At the r2SCAN level, NbTaMgBa$_{3}$O$_{9}$ (P3m1, #156) shows a bulk over shear modulus of 1.62, a longitudinal sound speed of 6.16 km/s, a transverse sound speed of 3.59 km/s, a mean sound speed of 3.98 km/s, a Debye temperature of 495 K and a minimum lattice thermal conductivity of 1.3 W/(m K).